DFT results

Mg3Hf2NbN6 (C2/m) was studied in r2SCAN meta-GGA, where its shortest Nb–N bond length equals 2.15 angstrom, its shortest Hf–N bond length equals 2.19 angstrom and its shortest Mg–N bond length equals 2.22 angstrom.